First-principles data

SrMgIrZn in R3m | r2SCAN | bandwidth of hyperbolic dispersion 0.00 eV | average interband contribution to Im(ε) in the 800–2500 nm range 24
Ag$_{3}$Zn$_{8}$Ga$_{2}$ in R$\bar{3}$m | r2SCAN | bandwidth of hyperbolic dispersion 0.00 eV | average interband contribution to Im(ε) in the 800–2500 nm range 69
SrNiRhAs2 in P4/nmm | r2SCAN | bandwidth of hyperbolic dispersion 0.00 eV | average interband contribution to Im(ε) in the 800–2500 nm range 29
Ba$_{2}$Te$_{3}$ in I4$_{1}$/amd | r2SCAN+rVV10 | bandwidth of hyperbolic dispersion 1.03 eV | average interband contribution to Im(ε) in the 800–2500 nm range 5.1
Ta$_{2}$Nb in I4/mmm | r2SCAN | bandwidth of hyperbolic dispersion 0.00 eV | average interband contribution to Im(ε) in the 800–2500 nm range 10
BaPt2SnSb in P21/m | r2SCAN | bandwidth of hyperbolic dispersion 0.00 eV | average interband contribution to Im(ε) in the 800–2500 nm range 33
SrSn3 in P4mm | r2SCAN | bandwidth of hyperbolic dispersion 0.00 eV | average interband contribution to Im(ε) in the 800–2500 nm range 58
BaLaPd$_{4}$In$_{2}$ in P$\bar{6}$m2 | r2SCAN | bandwidth of hyperbolic dispersion 0.00 eV | average interband contribution to Im(ε) in the 800–2500 nm range 26
Sr$_{2}$Pd$_{3}$CuSb$_{4}$ in P$\bar{4}$m2 | r2SCAN | bandwidth of hyperbolic dispersion 0.00 eV | average interband contribution to Im(ε) in the 800–2500 nm range 30
Sr$_{3}$In$_{2}$Sn$_{2}$ in Immm | r2SCAN | bandwidth of hyperbolic dispersion 0.51 eV | average interband contribution to Im(ε) in the 800–2500 nm range 10
Ca$_{2}$Pd$_{4}$Bi$_{3}$ in Cmce | r2SCAN | bandwidth of hyperbolic dispersion 0.00 eV | average interband contribution to Im(ε) in the 800–2500 nm range 37
BaPdP$_{2}$ in Cmcm | r2SCAN | bandwidth of hyperbolic dispersion 0.00 eV | average interband contribution to Im(ε) in the 800–2500 nm range 24